Formula  Space group  System  Method  Result
orthorhombic V5W5Si6  Amm2, No. 38  -  r2SCAN  elastic shear modulus 145 GPa; E 365 GPa; Poisson's ratio 0.26; calculated density 10.4 g/cm^3; bulk modulus 248 GPa; universal anisotropy 0.06
AlInSi2O7  C2  -  r2SCAN+D4  In2Si2O7–Al2Si2O7 mixing energy (C2/m endmembers as reference) -8.708 meV atom⁻¹
rhombohedral MgCaO2  R-3m, No. 166  -0.8% isotropic strain within the (0001) plane  HSE06+BSE  refractive index at λ = 589 nm from the Bethe–Salpeter equation 1.956
rhombohedral Ti5Al2C3(0001) grown on orthorhombic TcP3(100)  -  -  r2SCAN+rVV10  shortest distance across the interface 2.46 angstrom; potential step due to the interface dipole -0.15 eV